Simulation summary

crystal	symmetry	functional	remark	result
Ba2Ag(PO4)2	C2/m, No. 12	DFT (r2SCAN)	-	net magnetic moment 0.00 μB per formula unit
LiCoPdF6	Cmmm	DFT (r2SCAN)	the magnetic order is undecided	total magnetic moment 2.00 μB/formula unit
Li2TeO4	P-1	DFT (r2SCAN)	-	total spin moment per formula unit 0.00 μB
NiPd3	Cmmm, No. 65	DFT-LDA	another spin order may be lower	total magnetic moment 1.60 μB/formula unit
Zr2CuSb3	P-4m2, No. 115	DFT (PBEsol)	-	net moment per formula unit 0.00 μB
Sr3GeN3	R-3, No. 148	hybrid DFT (HSE06)	-	net magnetic moment 0.00 μB/formula unit
Ga8P8TeSe31	P1, No. 1	optB86b-vdW	-	total magnetic moment per formula unit 0.00 μB
PtIrO4	Cmmm, No. 65	DFT (r2SCAN)	-	total magnetic moment 0.00 μB per formula unit
Co2Au10InSn3	Cm, No. 8	HISS	another spin order may be lower	total magnetic moment 3.79 μB per formula unit
Sr4V2TlO9	Fmm2, No. 42	PBE+U	another spin order may be lower	net moment per formula unit 1.84 μB
Sr2Na2NiO2Se2	I4/mmm, No. 139	DFT (r2SCAN)	another spin order may be lower	magnetic moment 1.84 μB per formula unit
VCr2Rh5	I4/mmm	DFT (r2SCAN)	doubtful	total spin moment 3.27 μB per formula unit
NiRe2O8 (nickel(II) perrhenate)	P-3m1, No. 164	r2SCAN+U	the magnetic order is undecided	net magnetic moment 2.00 μB per formula unit
Co5Zn8	I-43m, No. 217	DFT (PBE)	doubtful; other calculations of this phase find no net moment	total magnetic moment per formula unit 5.41 μB
SrNi12B6	R-3m, No. 166	DFT (r2SCAN)	-	total spin moment 0.00 μB/formula unit
Ba3YInSb4	P2_1/m, No. 11	DFT (r2SCAN)	-	net magnetic moment 0.00 μB per formula unit
W2NiRu	I4/mmm, No. 139	DFT (r2SCAN)	-	total magnetic moment per formula unit 0.00 μB
LiBrO3·H2O	P1, No. 1	rev-vdW-DF2	-	total magnetization per formula unit 0.00 Bohr magnetons
NaPbBiTe3	Cm, No. 8	DFT (r2SCAN)	-	total spin moment 0.00 μB/formula unit
CaEuPBr	P2/m, No. 10	DFT (PBEsol)	another spin order may be lower	net magnetic moment 6.97 μB per formula unit
Bi2Ti4O11	C2/m	DFT (r2SCAN)	-	magnetic moment 0.00 μB/formula unit
perovskite cadmium metatitanate	Pnma, No. 62	r2SCANh	-	magnetic moment per formula unit 0.00 μB
La2Ti4O11	P2_1, No. 4	HSEsol	-	net magnetic moment 0.00 μB per formula unit
Pd2AgZn	P4/mmm, No. 123	DFT (r2SCAN)	-	total magnetic moment per formula unit 0.00 μB